Calculated properties

## tetragonal TaV₅Mo₂ (I4/mmm, no. 139)
r²SCAN results
μ_0M_s: 0.23 T
spin polarisation at the Fermi level: -27 %

## monoclinic MgIrCl₆ (C2, no. 5)
r2SCAN+rVV10 results
μ_0M_s: 0.064 T
spin polarisation at the Fermi level: -99 %